Computed values

crystal, symmetry, theory, result
InAl₂As₂Sb, "P3m1, trigonal", r²SCAN, unit cell volume (6 atoms) 160.1 Å³
Ti₂Al, "I4/mcm, tetragonal", PET-MAD-S 1.6 (machine-learned potential), unit cell volume 203.8 Å³; number of formula units Z 4